VFe (space group Pm-3m, No. 221) by r2SCAN+rVV10 (remark: doubtful) => magnetic moment 0.83 μB/formula unit
MnCoNiGa (space group P4$_2$/mmc, No. 131) by r2SCAN meta-GGA => magnetic moment 5.03 μB/formula unit
Mn2HfSi2 (space group Pbcm) by DFT (PBE) (remark: other calculations of this phase find no net moment) => magnetic moment 1.96 μB/formula unit
CrPt$_3$Si$_2$ (space group P-62m, No. 189) by r2SCAN meta-GGA => magnetic moment 0.00 μB/formula unit
EuIrGa$_2$ (space group Cmcm, No. 63) by r2SCAN meta-GGA => magnetic moment 6.94 μB/formula unit
NaTl$_2$V$_3$F$_{12}$ (space group R-3m, No. 166) by r2SCAN+U => magnetic moment 6.00 μB/formula unit
Ca$_3$Al$_3$N$_5$ (space group P-1, No. 2) by HSE06 hybrid DFT => magnetic moment 0.00 μB/formula unit
Na$_3$IrO$_4$ (space group Cmmm, No. 65) by r2SCAN meta-GGA => magnetic moment 0.00 μB/formula unit